First-principles data

When cubic Laves phase GdMg2 is calculated with r²SCAN, the net magnetic moment μ is 0.00 μB/atom. When interstitial H in wurtzite ZnO (P63mc) is calculated with HSE06, the total magnetization for charge state q = +1 is 0 μB. When a N atom occupying an O lattice site (NO) in Li2ScIO6 (No. 146) (9b (0.01, 0.38, 0.45), μi set by the competing phases the host would decompose into) is calculated with r2SCAN with HSE06 band edges, the E_f(q = +1, EF = E_VBM) is 3.92 eV, the E_f(q = 0, EF = E_VBM) is 5.57 eV and the E_f(q = -1, EF = E_VBM) is 8.34 eV. When GdBrF2 (No. 166) is calculated with r2SCAN+rVV10, the mean local plus induced spin moment per Gd atom is 7 μB.